Computed values

[PBEsol] Au1 C2 Hf4 Zn1 (#187): unit cell volume (8 atoms) = 127.3 Å³
[PBEsol] Bi2 La2 O4 Se1 Te1 (#6): unit cell volume (10 atoms) = 216.2 Å³
[PBEsol] Ni2 Pd1 V4 (#65): unit cell volume (Z = 2) = 175.3 Å³, volume per atom = 12.52 Å³
[PBEsol] Cu1 Ga2 Te4 (#111): unit cell volume = 198.4 Å³, number of atoms in the cell = 7, volume per atom = 28.35 Å³
[r2SCAN+D3(BJ)] Si2 Y3 (#166): unit cell volume (hexagonal axes, 15 atoms) = 440.4 Å³
[r²SCAN] Ti2Al3B4 (P3m1): unit cell volume = 203.8 Å³, number of formula units Z = 2
[r2SCAN+D4] C1 Cl2 O1 Pt1 (#14): unit cell volume = 471.0 Å³, number of formula units Z = 4
[SevenNet-l3i5 (machine-learned potential)] Ir1 V5 (#65): unit cell volume = 166.0 Å³, number of formula units Z = 2
[PBEsol] Pb1 Sc3 Te6 (#12): unit cell volume (20 atoms) = 637.8 Å³, volume per atom = 31.89 Å³
[r²SCAN] NaAgCaSnS4 (I-4): unit cell volume = 432.6 Å³, number of formula units Z = 2
[LDA] CdIn2S4 (cadmium indium sulfide) (#82): unit cell volume = 335.8 Å³, number of atoms in the cell = 14
[r²SCAN] Ag3 Al2 O12 V3 (#230): unit cell volume (160 atoms) = 1838 Å³, volume per atom = 11.49 Å³
[PBEsol] Ag1 Al2 Cu1 (#67): unit cell volume (Z = 4) = 235.3 Å³
[HSE06] Pt5Si3 (Pbam): unit cell volume = 238.8 Å³, number of atoms in the cell = 16
[SevenNet-l3i5+D3(BJ) (machine-learned potential)] Bi2SnGeO7 (Imma): unit cell volume (Z = 4) = 571.4 Å³
[PBE] InBPAs (R3m): unit cell volume (hexagonal axes) = 234.9 Å³, number of atoms in the cell = 12
[r²SCAN] Ba2 Ga3 Pd4 Zn1 (#115): unit cell volume = 211.8 Å³, number of atoms in the cell = 10
[PET-OMat-S (machine-learned potential)] Ge1 Ni3 Pt1 Si3 (#6): unit cell volume (Z = 1) = 106.8 Å³
[r²SCAN] KCuHfSeS2 (Cmcm): unit cell volume (Z = 4) = 543.8 Å³
[r2SCAN+rVV10] As1 P3 (#11): unit cell volume (8 atoms) = 165.6 Å³, volume per atom = 20.70 Å³
[PBEsol] S2 Se2 Si1 Sn2 (#8): unit cell volume = 379.3 Å³, number of atoms in the cell = 14
[PBEsol] Pt1 S7 Sn1 Te1 V2 (#8): unit cell volume (Z = 2) = 492.1 Å³
[r²SCAN] Cd1 Cu2 Ge1 S1 Te3 (#8): unit cell volume = 419.5 Å³, number of formula units Z = 2, volume per atom = 26.22 Å³
[r²SCAN] CsCl-type TmCd: unit cell volume = 49.34 Å³, number of formula units Z = 1